{"formula": "Au2Si2Y", "sg": "I4/mmm, tetragonal", "xc": "DFT (r2SCAN)", "density [g/cm³]": 9.74, "energy above competing phases [meV/atom]": 7, "cohesive energy [eV/atom]": 4.66, "states at Fermi level [per eV per atom]": 0.23}
{"formula": "silicon aluminum boron barium oxide glass (Si0.52Al0.3B0.1Ba0.08O1.72)", "xc": "r²SCAN+rVV10", "remark": "a learned potential made the glass", "density [g/cm³]": 2.738, "Young's modulus [GPa]": 70.561, "mean coordination of the cations": 4.218, "mean bond length [Å]": 1.815, "formation energy [eV/atom]": -3.030}
{"formula": "InGeRuO6", "sg": "P312", "xc": "DFT (r2SCAN)", "density [g/cm³]": 6.42, "energy above competing phases [meV/atom]": -10, "cohesive energy [eV/atom]": 4.83}
{"formula": "F6FeMg2", "sg": "P42/mnm, tetragonal", "xc": "r²SCAN+U", "density [g/cm³]": 3.56, "energy above competing phases [meV/atom]": 6}
{"formula": "HfPt5Sc", "sg": "P4/mmm, tetragonal", "xc": "DFT (r2SCAN)", "density [g/cm³]": 16.16, "cohesive energy [eV/atom]": 6.50, "states at Fermi level [per eV per atom]": 0.487}
{"formula": "Al2CN", "sg": "P-3m1, trigonal", "xc": "DFT (r2SCAN)", "density [g/cm³]": 3.13, "cohesive energy [eV/atom]": 5.31, "states at Fermi level [per eV per atom]": 0.13}
{"formula": "BeSe2Zn", "sg": "Pmn21, orthorhombic", "xc": "DFT (r2SCAN)", "density [g/cm³]": 4.86, "cohesive energy [eV/atom]": 3.45}
{"formula": "Cd2Zn2TeSe3", "sg": "C2", "xc": "r²SCAN+rVV10", "density [g/cm³]": 5.61, "energy above competing phases [meV/atom]": 25, "cohesive energy [eV/atom]": 2.77}
{"formula": "amorphous Sb12Se88", "xc": "r²SCAN+rVV10", "density [g/cm³]": 4.498, "Young's modulus [GPa]": 12.044, "mean bond length [Å]": 2.460}
{"formula": "Bi5RbTi3", "sg": "P6/mmm, hexagonal", "xc": "r²SCAN+rVV10", "density [g/cm³]": 7.96, "energy above competing phases [meV/atom]": -60, "cohesive energy [eV/atom]": 3.51, "states at Fermi level [per eV per atom]": 0.50}
{"formula": "Si32.1Sr7.5O37.4N22.9 glass", "xc": "r²SCAN+rVV10", "remark": "a learned potential made the glass", "density [g/cm³]": 3.08}
{"formula": "GeRhSr4", "sg": "C2/c, monoclinic", "xc": "DFT (r2SCAN)", "density [g/cm³]": 4.28}
{"formula": "GeMn6Po4", "sg": "P4/nmm, tetragonal", "xc": "r²SCAN+rVV10", "density [g/cm³]": 6.98, "energy above competing phases [meV/atom]": 25, "cohesive energy [eV/atom]": 3.42}
{"formula": "Si24.8Mg19.5O29N26.7 glass", "xc": "r²SCAN+rVV10", "remark": "a learned potential made the glass", "density [g/cm³]": 2.89}
{"formula": "NiPdSi4Ta2", "sg": "Pm, monoclinic", "xc": "DFT (r2SCAN)", "density [g/cm³]": 9.088, "mean distance to the nearest neighbour [Å]": 2.453, "lattice constant a [Å]": 5.946, "lattice constant b [Å]": 2.957, "lattice constant c [Å]": 6.645, "β of the conventional cell [°]": 90.74}
{"formula": "PdPt4S5", "sg": "P42/mmc, tetragonal", "xc": "DFT (r2SCAN)", "density [g/cm³]": 9.30, "energy above competing phases [meV/atom]": 1, "cohesive energy [eV/atom]": 4.69}
{"formula": "Y3Pd12Bi", "sg": "P4/mmm", "xc": "DFT (r2SCAN)", "density [g/cm³]": 10.58, "energy above competing phases [meV/atom]": 1, "cohesive energy [eV/atom]": 4.71, "states at Fermi level [per eV per atom]": 0.29}
{"formula": "ferric vanadate", "sg": "Pc, monoclinic", "xc": "r²SCAN+U", "density [g/cm³]": 4.52, "energy above competing phases [meV/atom]": 68, "expt.": "FeVO4 (phase not stated): density = 3.65 g/cm³ (crystalline phase)"}
{"formula": "RhTaO4", "sg": "Cmmm", "xc": "DFT (r2SCAN)", "density [g/cm³]": 8.63, "energy above competing phases [meV/atom]": 53, "cohesive energy [eV/atom]": 6.27}
{"formula": "Ni7Co2O9", "sg": "Fm-3m", "xc": "DFT (r2SCAN)", "density [g/cm³]": 6.81, "energy above competing phases [meV/atom]": 31, "cohesive energy [eV/atom]": 4.90}
{"formula": "(Zn0.79Mg0.21)O glass", "xc": "r²SCAN+rVV10", "remark": "a learned potential made the glass", "density [g/cm³]": 4.973, "Young's modulus [GPa]": 91.701, "mean coordination of the cations": 4.103, "mean bond length [Å]": 1.981, "formation energy [eV/atom]": -1.786}
{"formula": "Ag3RuS8", "sg": "R-3, rhombohedral", "xc": "optB86b-vdW", "density [g/cm³]": 5.19, "energy above competing phases [meV/atom]": 21, "states at Fermi level [per eV per atom]": 0.31}
{"formula": "As2Tl", "sg": "P6/mmm, hexagonal", "xc": "DFT (r2SCAN)", "density [g/cm³]": 8.495, "mean distance to the nearest neighbour [Å]": 2.989, "lattice constant a [Å]": 5.047, "lattice constant c [Å]": 3.139, "mean distance from the As site to its 11 nearest neighbours [Å]": 3.171}
{"formula": "sodium peroxide", "sg": "P42/mnm, tetragonal", "xc": "hybrid DFT (HSE06)", "density [g/cm³]": 2.125, "mean distance to the nearest neighbour [Å]": 1.890, "lattice constant a [Å]": 5.422, "lattice constant c [Å]": 4.146, "mean distance from the Na site to its 4 nearest neighbours [Å]": 2.276, "expt.": "NaO (hexagonal, P-62m): density = 2.55 g/cm³"}